{"formula": "RbB2F7", "sg": "C2", "xc": "DFT (r2SCAN)", "magnetic moment [μB per formula unit]": 0.00}
{"formula": "Ti₂ZrMoS₈", "sg": "No. 10", "xc": "TM", "remark": "another spin order may be lower", "net moment per formula unit [μB]": 1.28}
{"formula": "CdInPSe", "sg": "No. 31", "xc": "DFT (r2SCAN)", "total magnetic moment [μB/formula unit]": 0.00}
{"formula": "Ag₄ZnGa", "sg": "No. 62", "xc": "DFT (r2SCAN)", "total spin moment [μB per formula unit]": 0.00}
{"formula": "Cu₄Al₃Te₇", "sg": "No. 36", "xc": "DFT (r2SCAN)", "total magnetic moment per formula unit [μB]": 0.00}
{"formula": "Sc2SiTe", "sg": "R-3m", "xc": "DFT (r2SCAN)", "total magnetic moment [μB/formula unit]": 0.00}
{"formula": "Mn₃GaN (manganese gallium nitride)", "sg": "No. 221", "xc": "DFT-PBEsol", "magnetic moment [μB per formula unit]": 2.94}
{"formula": "Ba4Ni3O9", "sg": "P312", "xc": "r²SCAN+U", "remark": "the magnetic order is undecided", "total magnetic moment per formula unit [μB]": 0.00}
{"formula": "BaCaB₄C₄", "sg": "No. 13", "xc": "DFT (r2SCAN)", "total magnetic moment per formula unit [μB]": 0.00}
{"formula": "Mn₄Sn", "sg": "No. 87", "xc": "DFT (r2SCAN)", "total magnetic moment [μB per formula unit]": 0.00}
{"formula": "Ag2SnBr6", "sg": "R-3", "xc": "vdW-DF3-opt2", "net magnetic moment [μB per formula unit]": 0.00}
{"formula": "CoCu3", "sg": "Fm-3m", "xc": "DFT-PBE", "remark": "another spin order may be lower", "net magnetic moment [μB/formula unit]": 1.54}
{"formula": "CrPt", "sg": "No. 51", "xc": "BEEF-vdW", "total magnetic moment [μB per formula unit]": 0.00}
{"formula": "FeNi3", "sg": "I4/mmm", "xc": "hybrid DFT (HSE06)", "total spin moment [μB per formula unit]": 5.51}
{"formula": "Mn2TiTcO6", "sg": "R3", "xc": "r²SCAN+U", "M_tot per f.u. [μB]": 7.0}
{"formula": "PSe₂", "sg": "No. 4", "xc": "r²SCAN+rVV10", "magnetic moment [μB per formula unit]": 0.00}